## VGeS$_4$ (I4$_1$md)
hybrid DFT (HSE06) results
unit cell volume (Z = 4): 449.9 Å³
volume per atom: 18.74 Å³

## Ag$_4$Cu$_8$RhP$_3$S$_{16}$ (Cm)
DFT (r2SCAN) results
cell volume (Z = 2): 1190 Å³

## CsTl3Cd2Ti2O8 (P-4)
MACE-MPA-0 (machine-learned potential) results
volume of the unit cell: 317.2 Å³
number of atoms in the cell: 16

## BiSbTe$_3$ (C2/m)
PBE+D3(BJ) results
conventional cell volume: 651.9 Å³
number of atoms in the cell: 20